Ba₂NdSbO₆ in R3̄, Nd_{Ba} by HSE06 (remark: 4f levels left out) -> charge-state transition level (+1/-1) referenced to the VBM 4.34 eV, charge-state transition level (+1/-1) under the CBM 1.39 eV
alpha-Al2O3 in R-3c, interstitial H by HSE06 -> charge-state transition level (+1/-1) referenced to the VBM 5.50 eV, charge-state transition level (+1/-1) under the CBM 2.60 eV
zinc-blende CdTe in F-43m, Ag on Cd's site next to a vacancy of Te by HSE06 -> charge-state transition level (+1/-1) referenced to the VBM 1.37 eV, charge-state transition level (+1/-1) under the CBM 0.14 eV
brownmillerite Ba₂In₂O₅, N_{O}, site 4b at 0.25 0.63 0.37 by r²SCAN with HSE06 band edges -> charge-state transition level (0/-1) referenced to the VBM 1.41 eV, charge-state transition level (0/-1) under the CBM 0.77 eV
YZnPO in R3̄m, Zr_{Y} by HSE06 -> charge-state transition level (+1/0) referenced to the VBM 1.64 eV, charge-state transition level (+1/0) under the CBM 0.41 eV, charge-state transition level (0/-1) referenced to the VBM 1.71 eV, charge-state transition level (0/-1) under the CBM 0.33 eV
CaAl2Si2-type BaCd₂As₂, Cd_{As} by HSE06 (remark: further charges may be stable) -> charge-state transition level (+3/+2) referenced to the VBM 0.10 eV, charge-state transition level (+3/+2) under the CBM 0.88 eV, charge-state transition level (+2/+1) referenced to the VBM 0.33 eV, charge-state transition level (+2/+1) under the CBM 0.65 eV, charge-state transition level (+1/0) referenced to the VBM 0.52 eV, charge-state transition level (+1/0) under the CBM 0.46 eV
monoclinic ZrO2 in P21/c, Al on Zr's site next to Si on Zr's site by r²SCAN -> charge-state transition level (0/-1) referenced to the VBM 0.43 eV
δ-GeS2 in I41/acd, Ga on Ge's site by HSE06 (remark: further charges may be stable) -> charge-state transition level (+1/0) referenced to the VBM 0.37 eV, charge-state transition level (+1/0) under the CBM 2.99 eV, charge-state transition level (0/-1) referenced to the VBM 0.67 eV, charge-state transition level (0/-1) under the CBM 2.69 eV
Cu2CdGeSe2S2 in C2, F on S's site by r²SCAN with HSE06 band edges -> charge-state transition level (+1/-1) referenced to the VBM 0.84 eV, charge-state transition level (+1/-1) under the CBM 0.36 eV
Lu₂Ge₂O₇ in P1̄, V_{Lu}, site 2i at 0.23 0.45 0.24 by r²SCAN with HSE06 band edges (remark: further charges may be stable) -> charge-state transition level (0/-1) referenced to the VBM 1.33 eV, charge-state transition level (0/-1) under the CBM 3.97 eV, charge-state transition level (-2/-3) referenced to the VBM 2.49 eV, charge-state transition level (-2/-3) under the CBM 2.81 eV
Al₂BiSb in I4̄2d, O_{Sb} by HSE06 -> charge-state transition level (+1/-1) referenced to the VBM 0.54 eV, charge-state transition level (+1/-1) under the CBM 0.72 eV
rutile ZnF₂, Nd_{Zn} by r²SCAN with HSE06 band edges (remark: 4f levels left out) -> charge-state transition level (+1/0) referenced to the VBM 6.04 eV, charge-state transition level (+1/0) under the CBM 0.11 eV, charge-state transition level (0/-1) referenced to the VBM 6.07 eV, charge-state transition level (0/-1) under the CBM 0.09 eV
CdInPSe in R3m, Cd_{In} by r²SCAN+rVV10 with HSE06 band edges -> charge-state transition level (0/-1) referenced to the VBM 0.05 eV, charge-state transition level (0/-1) under the CBM 1.31 eV
AlTaO₄ in C2/m, Hᵢ by DD-RSH-CAM -> charge-state transition level (+1/-1) referenced to the VBM 5.72 eV, charge-state transition level (+1/-1) under the CBM 1.75 eV
HfZrO₄ in Pc, (F_{O} + La_{Hf}) complex, an ordered alloy by HSE06 -> charge-state transition level (+1/0) referenced to the VBM 0.58 eV, charge-state transition level (+1/0) under the CBM 5.00 eV, charge-state transition level (0/-1) referenced to the VBM 5.25 eV, charge-state transition level (0/-1) under the CBM 0.33 eV, charge-state transition level (-1/-2) referenced to the VBM 5.27 eV, charge-state transition level (-1/-2) under the CBM 0.32 eV
monoclinic HfO2 in P21/c, C on O's site next to interstitial Li by HSE06 (remark: the host may rearrange around C_O–Li_i(+7); C_O–Li_i(+7) may not be converged; C_O–Li_i(+5) may not be converged) -> charge-state transition level (+7/+5) referenced to the VBM 1.84 eV, charge-state transition level (+7/+5) under the CBM 3.84 eV
Ba2BN2F in Pnma, Si on B's site by r²SCAN with HSE06 band edges -> charge-state transition level (+1/0) referenced to the VBM 1.18 eV, charge-state transition level (+1/0) under the CBM 2.52 eV, charge-state transition level (0/-1) referenced to the VBM 1.97 eV, charge-state transition level (0/-1) under the CBM 1.72 eV, charge-state transition level (-1/-2) referenced to the VBM 3.51 eV
AgInS2 in R-3m, interstitial Ag by r²SCAN with HSE06 band edges -> charge-state transition level (+1/0) referenced to the VBM 0.90 eV, charge-state transition level (+1/0) under the CBM 0.01 eV
In4Se3 in Pnnm, F on Se's site, site 4g at 0.34 0.42 0 by DD-RSH-CAM -> charge-state transition level (+1/0) referenced to the VBM 0.59 eV, charge-state transition level (+1/0) under the CBM 0.00 eV
Cu₂HgSiSe₄ in Pmn2₁, La_{Hg} by DD-RSH-CAM -> charge-state transition level (+1/0) referenced to the VBM 1.45 eV, charge-state transition level (+1/0) under the CBM 0.00 eV
Tl₂TeO₃ in P2₁/c, F_{O}, site 4e at 0.11 0.7 0.34 by r²SCAN+rVV10 with HSE06 band edges -> charge-state transition level (+1/-1) referenced to the VBM 2.23 eV, charge-state transition level (+1/-1) under the CBM 0.87 eV
Bi3InSn2Se8 in C2/m, F on Se's site, site 4i at 0.12 0 0.46 by HSE06 -> charge-state transition level (+1/0) referenced to the VBM 0.65 eV, charge-state transition level (+1/0) under the CBM 0.00 eV
TlSbP₂Se₆ in P2₁, Cl_{Se}, site 2a at 0.09 0.7 0.23 by HSE06 -> charge-state transition level (+1/-1) referenced to the VBM 1.23 eV, charge-state transition level (+1/-1) under the CBM 0.84 eV
BeO in P4₂/mnm, Oᵢ by r²SCAN with HSE06 band edges -> charge-state transition level (+1/0) referenced to the VBM 1.09 eV, charge-state transition level (+1/0) under the CBM 8.05 eV, charge-state transition level (0/-1) referenced to the VBM 4.61 eV, charge-state transition level (0/-1) under the CBM 4.53 eV, charge-state transition level (-1/-2) referenced to the VBM 4.64 eV, charge-state transition level (-1/-2) under the CBM 4.50 eV